HSE06 hybrid DFT run on anatase HfO2 (space group I41/amd) finished: volume of the conventional unit cell = 168.5 Å³, number of formula units Z = 4
r2SCAN+U run on Ba2Mo5O10 (space group P-1) finished: volume of the unit cell = 268.9 Å³, number of formula units Z = 1
PET-OMat-S (machine-learned potential) run on LaPb2 (space group #191) finished: cell volume V (3 atoms) = 97.16 Å³, volume per atom = 32.39 Å³
DFT-LDA run on YVO4 (space group #141) finished: volume of the unit cell = 305.8 Å³, number of atoms in the cell = 24